Simulation summary

When Zr₂Zn₁₆Ga (space group #160) is calculated with DFT-r2SCAN, the nearest neighbours (Zn–Zn) is 2.45 Å, the nearest neighbours (Zn–Ga) is 2.55 Å, the nearest neighbours (Zr–Ga) is 2.94 Å and the nearest neighbours (Zr–Zn) is 2.99 Å. When Ni2Ru2Ir5 (space group P-1) is calculated with DFT-r2SCAN, the nearest neighbours (Ir–Ir) is 2.63 Å, the nearest neighbours (Ni–Ru) is 2.63 Å, the nearest neighbours (Ru–Ru) is 2.63 Å and the nearest neighbours (Ru–Ir) is 2.65 Å. We ran r2SCAN+rVV10 on Cu2TeBr6 (space group R-3) and found that its nearest neighbours (Cu–Br) is 2.34 Å and its nearest neighbours (Te–Br) is 2.76 Å. We ran r2SCAN+U on LiCoGeO₄ (space group #74) and found that its nearest neighbours (Ge–O) is 1.87 Å, its nearest neighbours (Co–O) is 1.92 Å and its nearest neighbours (Li–O) is 1.92 Å.